| formula | system | theory | average in-plane stress σ_2D (+ tensile, − compressive) [N/m] |
|---|---|---|---|
| AgGa2S5Sb | two-dimensional crystal, ε_biax = +2% in plane | PBEsol | 2.337 |